Calculated properties

Crystal & Space group & Theory & Formation energy [eV per atom] \\
\hline
TiRuO4 & P-42_1m, No. 113 & r2SCAN & -2.24 \\